| Crystal | Symmetry | Case | Theory | Result |
|---|---|---|---|---|
| Y4Ta2Ge3C3 | C2/c, no. 15 | - | r²SCAN | N(EF) including spin-orbit coupling 0.32 per eV per atom |
| stannite Cu2CdSnS4 | - | Mg_{Cu}, in the growth environment that most promotes this defect | r2SCAN with HSE06 band edges | formation energy in the +1 charge state with the Fermi level at the valence band maximum -0.17 eV; formation energy in the 0 charge state with the Fermi level at the valence band maximum 0.89 eV |
| Y2NiCoO6 | P21/c | - | r2SCAN+U | Co–O nearest-neighbor distance 1.88 angstrom; Ni–O nearest-neighbor distance 2.00 angstrom; Y–O nearest-neighbor distance 2.24 angstrom |
| BaSc2Sb2O | P4/mmm, no. 123 | - | PBEsol + spin-orbit coupling | TCR at 300 K 0.39 % per K; ρ(77 K) 6.7 uOhm cm; lowest 8 nm nanowire resistivity among the three axes at 300 K 50 uOhm cm; current-weighted electron mean free path at 300 K 9.6 nm; τ_Drude (300 K) 20 fs; Wiedemann–Franz estimate of κe at T = 300 K 14 W/mK |